Simulation summary

Task: estimate the r2SCAN+U result for Mo3O5 in P21/c.
Answer: volume per atom 11.8 Å³ per atom

Task: estimate the r2SCAN+rVV10 result for Pd5Se2Te8 in Cm.
Answer: N(EF) with SOC 0.44 per eV per atom

Q: What does OFR2 give for In3Li in I4/mmm?
A: The volume per atom is 22.4 Å³ per atom.

Q: What does r2SCAN give for La2PtZn7 in P-4m2?
A: The g(EF) is 0.61 per eV per atom.

Q: What does r2SCAN give for Mg4Ag2Ga3 in C2/m?
A: The real relative permittivity (n² − k²) at 633 nm is -24 and the imaginary part of the dielectric function at 633 nm is 31.

Task: estimate the r2SCAN result for BaSr2Y4O9 in R3.
Answer: volume per atom 16.5 Å³ per atom

Task: estimate the r2SCAN result for Al3Ir2Mg in Cmmm.
Answer: iridium 5d density of states at the Fermi energy per eV per iridium atom 0.24 and aluminum 3p density of states at the Fermi energy per eV per aluminum atom 0.20

Task: estimate the r2SCAN result for CsF5Ru in C2/c.
Answer: calculated Eg^dir 0.72 eV

Q: What does r2SCAN+rVV10 give for Cs4HfS4 in I-42m?
A: The m*_DOS (electrons) is 0.92 m₀, the effective density of states at the conduction band edge at 300 K is 2.2e+19 per cm³, the energy distance from the lowest conduction band to the next is 0.40 eV, the mh is 3.1 m₀, the effective hole mass for density of states calculations is 5.4 m₀ and the hole effective density of states (Nv) at 300 K is 3.2e+20 per cm³.

Task: estimate the r2SCAN result for GaMgPd in P-6m2.
Answer: shortest Pd–Ga bond length 2.52 Å and shortest Mg–Pd bond length 2.93 Å

Task: estimate the HSE06 result for Cl6GeMgTl2 in R-3.
Answer: calculated E_gap 4.18 eV

Task: estimate the MS1 result for Ge3Si6Sn in I-4m2.
Answer: volume per atom 22.2 Å³ per atom

Task: estimate the r2SCAN+rVV10 result for a (01-12)-oriented As5Fe12 surface in R32.
Answer: γ_surf 1.36 J m⁻²

Task: estimate the r2SCAN result for Ag7Ba2Zn2 in C2/m.
Answer: volume-normalized absorption cross section of a small nanosphere in water (400–700 nm) 38 μm²/μm³ and volume-normalized absorption cross section of a small nanosphere in water (700–1350 nm) 4.0 μm²/μm³

Task: estimate the r2SCAN result for Si7Ti10 in P-31m.
Answer: elastic modulus c11 300 GPa, elastic modulus c12 96.4 GPa, elastic modulus c13 62.6 GPa, elastic modulus c33 285 GPa, elastic modulus c44 88.7 GPa and elastic modulus c15 18.8 GPa

Q: What does r2SCAN+U+rVV10 give for MnN2F4 in C2/m?
A: The elastic modulus c44 is 7.2 GPa, the elastic modulus c55 is 4.3 GPa, the elastic modulus c66 is 4.0 GPa, the elastic modulus c15 is 0.2 GPa, the elastic modulus c25 is 1.8 GPa and the elastic modulus c35 is 0.6 GPa.